Simulation summary

monoclinic C16H16N2O5S (P21)
functional: r²SCAN+rVV10
electron effective mass along [100]: 1.7 m_e
effective mass of electrons along the crystallographic b axis: 15 m_e